Simulation summary

## high quartz (SiO2)
DFT-r2SCAN results
cell volume (Z = 3): 123.0 Å³
volume per atom: 13.67 Å³

## Cu2HgSiSe2Te2 (Fmm2, #42)
PET-OMat-S (machine-learned potential) results
cell volume: 831.4 Å³
number of atoms in the cell: 32

## PtIn5 (P21/m, #11)
PET-OMat-S (machine-learned potential) results
cell volume: 295.4 Å³
number of atoms in the cell: 12

## Mn3Cr(PO4)6 (R3, #146)
r2SCAN+U results
cell volume (hexagonal axes): 1212 Å³
number of formula units Z: 3

## SnMoS4 (P-6m2)
PBE+D3(BJ) results
cell volume (6 atoms): 116.6 Å³

## Ti24N31 (C2/m, #12)
DFT-r2SCAN results
cell volume (Z = 2): 1169 Å³

## CaAu2Ge2 (P4/nmm, #129)
DFT-r2SCAN results
cell volume (10 atoms): 206.0 Å³

## luzonite Ga0.75Al0.25As (P-43m, #215)
DFT-r2SCAN results
cell volume (8 atoms): 182.2 Å³
volume per atom: 22.77 Å³

## NaPF6 (Fm-3m, #225)
rev-vdW-DF2 results
cell volume (32 atoms): 483.6 Å³
volume per atom: 15.11 Å³

## NiFeF6 (C2/m, #12)
r2SCAN+U results
cell volume: 204.6 Å³
number of formula units Z: 2
volume per atom: 12.79 Å³

## Tl2SnCl6 (Fm-3m)
DFT-PBEsol results
cell volume: 960.7 Å³
number of atoms in the cell: 36
volume per atom: 26.69 Å³

## W2MoNi (Fm-3m, #225)
DFT-PBEsol results
cell volume (16 atoms): 230.3 Å³
volume per atom: 14.39 Å³

## Hf2S3Se (P3m1, #156)
rev-vdW-DF2 results
cell volume: 138.0 Å³
number of formula units Z: 1

## HfZrSi2O8 (C222, #21)
MACE-MPA-0 (machine-learned potential) results
cell volume: 279.4 Å³
number of formula units Z: 2
volume per atom: 11.64 Å³

## Sr2AgO2Br (R-3m, #166)
PET-OMat-S (machine-learned potential) results
cell volume (hexagonal axes, 18 atoms): 429.4 Å³
volume per atom: 23.86 Å³

## Ta2Se (P4/nmm, #129)
DFT-PBEsol results
cell volume: 111.2 Å³
number of formula units Z: 2
volume per atom: 18.53 Å³